Computed values

[DFT-r2SCAN] yttrium copper telluride Y2Cu2Te in P-6m2, #187: root mean square Fermi speed = 0.39 ×10⁶ m/s, coupling weighted logarithmic mean phonon energy = 9.9 meV, coupling weighted root mean square phonon energy = 13 meV, lambda times mean square phonon energy = 74 meV², phonon energy below which half of lambda lies = 11 meV, highest phonon energy = 31 meV
[DFT-r2SCAN] zirconium oxide Zr6O in P-31m, #162: root mean square Fermi speed = 0.34 ×10⁶ m/s, coupling weighted logarithmic mean phonon energy = 15 meV, coupling weighted root mean square phonon energy = 19 meV, lambda times mean square phonon energy = 140 meV², phonon energy below which half of lambda lies = 16 meV, highest phonon energy = 50 meV
[DFT-r2SCAN] intermetallic LaPtGa6 in P4/mmm, #123: root mean square Fermi speed = 0.77 ×10⁶ m/s, coupling weighted logarithmic mean phonon energy = 12 meV, coupling weighted root mean square phonon energy = 15 meV, lambda times mean square phonon energy = 100 meV², phonon energy below which half of lambda lies = 12 meV, highest phonon energy = 33 meV